DFT results

Compound, Symmetry, Theory, Result
As3PtSr2, Fmmm, r2SCAN+rVV10, Sr 4d partial density of states at the Fermi level per eV per Sr atom 0.20; Pt 5d partial density of states at the Fermi level per eV per Pt atom 0.27; As 4s partial density of states at the Fermi level per eV per As atom 0.023; As 4p partial density of states at the Fermi level per eV per As atom 0.37
Ca6InSi2, Immm, DFT-r2SCAN, Ca 3d partial density of states at the Fermi level per eV per Ca atom 0.39; In 5s partial density of states at the Fermi level per eV per In atom 0.014; In 5p partial density of states at the Fermi level per eV per In atom 0.82; Si 3p partial density of states at the Fermi level per eV per Si atom 0.34
AlCo2Sc, Fm-3m, DFT-r2SCAN, Sc 3d partial density of states at the Fermi level per eV per Sc atom 0.23; Co 3d partial density of states at the Fermi level per eV per Co atom 0.31; Al 3p partial density of states at the Fermi level per eV per Al atom 0.22
FeSe2V, P-4m2, r2SCAN+rVV10, Fe 3d partial density of states at the Fermi level per eV per Fe atom 1.03; V 3d partial density of states at the Fermi level per eV per V atom 0.42; Se 4p partial density of states at the Fermi level per eV per Se atom 0.046
CaCoGe2Rh, I-4m2, DFT-r2SCAN, Ca 3d partial density of states at the Fermi level per eV per Ca atom 0.19; Co 3d partial density of states at the Fermi level per eV per Co atom 0.53; Rh 4d partial density of states at the Fermi level per eV per Rh atom 0.26; Ge 4s partial density of states at the Fermi level per eV per Ge atom 0.030; Ge 4p partial density of states at the Fermi level per eV per Ge atom 0.19
Ga2PtSr3, Pnma, DFT-r2SCAN, Sr 4d partial density of states at the Fermi level per eV per Sr atom 0.55; Pt 5d partial density of states at the Fermi level per eV per Pt atom 0.29; Ga 4s partial density of states at the Fermi level per eV per Ga atom 0.021; Ga 4p partial density of states at the Fermi level per eV per Ga atom 1.21
GaPtRuTi, I-4m2, DFT-r2SCAN, Ti 3d partial density of states at the Fermi level per eV per Ti atom 0.36; Ru 4d partial density of states at the Fermi level per eV per Ru atom 0.29; Pt 5d partial density of states at the Fermi level per eV per Pt atom 0.13; Ga 4s partial density of states at the Fermi level per eV per Ga atom 0.018; Ga 4p partial density of states at the Fermi level per eV per Ga atom 0.14
Fe2Ir5V, Fmm2, DFT-r2SCAN, V 3d partial density of states at the Fermi level per eV per V atom 1.05; Fe 3d partial density of states at the Fermi level per eV per Fe atom 0.56; Ir 5d partial density of states at the Fermi level per eV per Ir atom 0.57